Within optPBE-vdW, CoAs2O6 in P-31m is found to have an atomic volume of 10 A^3/atom.
Within rev-vdW-DF2, CS2 in Pa-3 is found to have an atomic volume of 26 A^3/atom.